Simulation summary

formula  space group  system  method  result
HgCs2Sb4S8  #2  -  r2SCAN+rVV10  5p-projected electron count per Sb site in the occupied bands 2.5; 3p-projected electron count per S site in the occupied bands 4.7; centre of gravity of the occupied S 3p states with respect to the top of the valence band -2.10 eV
PtAg2Zn6  C2/c  -  r2SCAN  average QTAIM atomic volume of Pt 20.2 Å3; average QTAIM atomic volume of Ag 17.9 Å3; average QTAIM atomic volume of Zn 13.0 Å3
ScNiIrGa  I-4m2  -  r2SCAN  DOS at EF with SOC 0.31 per eV per atom
PuCd2NaO6  #146  -  r2SCAN shifted to the HSE06 gap  long-wavelength index of refraction 2.20; ε∞ 4.84; 589 nm refractive index 2.35; static electronic birefringence 0.045; optical birefringence at 589 nm 0.058; Vd 8.9
ZnGeP2 (zinc germanium phosphide)  #115  at 300 K  r2SCAN  cubic anharmonic force as a percentage of the harmonic force at classical thermal displacements 15; four-phonon share of heat-carrying phonon scattering in per cent 11; 100 × κC/(κP + κC) 0.00
TlMn2Cl6  P-31m  temperature: 300  r2SCAN+U+rVV10  four-phonon scattering fraction for heat-carrying modes at 300 K from the Boltzmann transport equation with r2SCAN+U 15.0 %; thermal-conductivity-weighted median phonon mean free path Λ50 at 300 K (Boltzmann transport, r2SCAN with Hubbard U) 8.3 nm
TcMo3O11  #8  -  r2SCAN+U  ΔEf -1.85 eV/atom
In4Se3S  P63mc  -  r2SCAN+rVV10  Vzz(S) -6.52 ×10²¹ V/m²; (Vxx − Vyy)/Vzz at the S site 0.00; modulus of the sulfur nuclear quadrupole coupling e²Qq/h 10.9 MHz; highest ν_NQR(S) 5.47 MHz